Calculated properties

## triclinic Cr2 Fe1 Mn3 O24 P6 (space group P1, triclinic)
r2SCAN+U results
pressure derivative of the band gap: 0.3 meV/GPa
theoretical volumetric deformation potential of the energy gap: -0.05 eV
theoretical hydrostatic deformation potential of the lowest direct gap (dE/d ln V): 0.24 eV
d(log moment)/d(log volume): 0.21
inverse volume compressibility: 146 GPa